{"compound": "MnSb2H4F16", "space_group": "P-1", "system": "Mössbauer hyperfine parameters of 121Sb", "method": "r²SCAN+rVV10", "isomer shift against InSb (Sb) [mm/s]": 9.85, "quadrupole coupling (Sb) [mm/s]": 4.38, "field gradient Vzz (Sb) [×10²¹ V/m²]": -9.98, "field gradient's asymmetry (Sb)": 0.64}
{"compound": "AmCaBaSbO6", "space_group": "C2/c", "system": "Mössbauer hyperfine parameters of 121Sb", "method": "DFT (r2SCAN)", "isomer shift against InSb (Sb) [mm/s]": 7.78, "quadrupole coupling (Sb) [mm/s]": 1.06, "field gradient Vzz (Sb) [×10²¹ V/m²]": -2.41}
{"compound": "Al4Ni15Sb", "space_group": "P4/mmm", "system": "Mössbauer hyperfine parameters of 121Sb", "method": "DFT (r2SCAN)", "isomer shift against InSb (Sb) [mm/s]": 2.75, "quadrupole coupling (Sb) [mm/s]": -2.81, "field gradient Vzz (Sb) [×10²¹ V/m²]": 6.41, "field gradient's asymmetry (Sb)": 0.00}
{"compound": "Ca5Sb2", "space_group": "C2/c", "system": "121Sb Mössbauer spectrum", "method": "r²SCAN+rVV10", "isomer shift against InSb (Sb) [mm/s]": 1.25, "quadrupole coupling (Sb) [mm/s]": -2.95, "field gradient Vzz (Sb) [×10²¹ V/m²]": 6.74, "field gradient's asymmetry (Sb)": 0.72}
{"compound": "AgTl2SbBr6", "space_group": "P2_1/c", "system": "Mössbauer hyperfine parameters of 121Sb", "method": "r²SCAN+rVV10", "isomer shift against InSb (Sb) [mm/s]": -9.44, "quadrupole coupling (Sb) [mm/s]": -0.39, "field gradient Vzz (Sb) [×10²¹ V/m²]": 0.88, "field gradient's asymmetry (Sb)": 0.28}
{"compound": "Y8SbAs3Te4", "space_group": "R-3m", "system": "121Sb Mössbauer spectrum", "method": "r²SCAN+rVV10", "isomer shift against InSb (Sb) [mm/s]": 1.69, "quadrupole coupling (Sb) [mm/s]": -0.49, "field gradient Vzz (Sb) [×10²¹ V/m²]": 1.11, "field gradient's asymmetry (Sb)": 0.00}
{"compound": "SnZr5Sb2", "space_group": "I4/mcm", "system": "Mössbauer hyperfine parameters of 121Sb", "method": "DFT (r2SCAN)", "isomer shift against InSb (Sb) [mm/s]": 2.23, "quadrupole coupling (Sb) [mm/s]": -5.78, "field gradient Vzz (Sb) [×10²¹ V/m²]": 13.2, "field gradient's asymmetry (Sb)": 0.68}
{"compound": "MnPb2SbO8", "space_group": "C2/m", "system": "Mössbauer hyperfine parameters of 121Sb", "method": "DFT (r2SCAN)", "isomer shift against InSb (Sb) [mm/s]": 7.79, "quadrupole coupling (Sb) [mm/s]": 4.38, "field gradient Vzz (Sb) [×10²¹ V/m²]": -9.99, "field gradient's asymmetry (Sb)": 0.92}